DFT-r2SCAN run on Ag₂Cl [P3̄m1] finished: unit cell volume (Z = 1) = 58.29 Å³
PET-OMAD-S (machine-learned potential) run on SiSn [P6₃mc] finished: unit cell volume = 107.5 Å³, number of formula units Z = 2
DFT-r2SCAN run on orthorhombic SZO [Pnma] finished: conventional cell volume (20 atoms) = 277.8 Å³
GFN1-xTB (tight binding) run on GaAl₂P₃ [Cm] finished: unit cell volume = 522.1 Å³, number of atoms in the cell = 24
DFT-PBEsol run on ZrNb₂WC₄ [R3m] finished: unit cell volume (hexagonal axes) = 267.8 Å³, number of formula units Z = 3, volume per atom = 11.16 Å³
DFT-r2SCAN run on cesium tellurate [C2/m] finished: unit-cell volume = 669.8 Å³, number of atoms in the cell = 28
SevenNet-l3i5 (machine-learned potential) run on AuMnS2 [R-3m] finished: conventional cell volume (hexagonal axes, 12 atoms) = 214.3 Å³
DFT-r2SCAN run on La₂VN₃ [Immm] finished: conventional cell volume = 183.6 Å³, number of formula units Z = 2
r2SCAN+D4 run on mercury(II) metavanadate [C2/m] finished: conventional cell volume = 219.4 Å³, number of atoms in the cell = 18
PET-OMAD-S (machine-learned potential) run on CdHg₃Te₄ [Pmn2₁] finished: volume of the conventional unit cell = 552.3 Å³, number of formula units Z = 2
RPBE run on rock-salt scandium monosulfide [Fm3̄m] finished: volume of the conventional unit cell = 146.4 Å³, number of atoms in the cell = 8
r2SCAN+rVV10 run on CaInI₄ [C2/m] finished: cell volume V (12 atoms) = 468.0 Å³
PET-OMat-S (machine-learned potential) run on LiScAlBiO₆ [R3] finished: unit cell volume (hexagonal axes) = 340.8 Å³, number of atoms in the cell = 30, volume per atom = 11.36 Å³
DFT-r2SCAN run on LuZn₃AuO₅ [R3m] finished: unit-cell volume (hexagonal axes) = 396.3 Å³, number of formula units Z = 3, volume per atom = 13.21 Å³
HISS run on In₂B₂P₃As [R3m] finished: conventional cell volume (hexagonal axes, 24 atoms) = 441.6 Å³
RPBE run on indium [Im3̄m] finished: unit-cell volume = 57.25 Å³, number of atoms in the cell = 2
r2SCAN+rVV10 run on Sn3SbTe2 [Pnma] finished: unit cell volume = 727.4 Å³, number of formula units Z = 4, volume per atom = 30.31 Å³
DFT-r2SCAN run on TaRh5Ga4 [R-3m] finished: unit cell volume (hexagonal axes) = 423.0 Å³, number of atoms in the cell = 30
DFT-PBEsol run on TeN₂ [Fd3̄m] finished: unit cell volume (Z = 8) = 669.8 Å³, volume per atom = 27.91 Å³
vdW-DF2 run on Li₂AgAuP₄ [P1] finished: cell volume = 160.3 Å³, number of formula units Z = 1
PET-OMAD-S+D3(BJ) (machine-learned potential) run on Sb₄Se₂STe₃ [P1] finished: unit cell volume = 267.8 Å³, number of formula units Z = 1, volume per atom = 26.78 Å³
DFT-r2SCAN run on MgPdCl4 [P-1] finished: unit cell volume (Z = 1) = 142.3 Å³, volume per atom = 23.72 Å³
DFT-r2SCAN run on WRe [C2/m] finished: unit cell volume (Z = 4) = 123.0 Å³, volume per atom = 15.37 Å³
DFT-r2SCAN run on CsLiHgS₂ [Cmme] finished: unit-cell volume (Z = 4) = 523.6 Å³, volume per atom = 26.18 Å³